Simulation summary

Ge₂As₂Se₅ in P-3m1 by r2SCAN => mean atomic volume 23.2 Å3/atom